inverse perovskite Ti3InN, ε_biax = +2% in the (001) plane
functional: vdW-DF3-opt1
lowest optical phonon at the zone centre (negative if imaginary): 157.4 cm⁻¹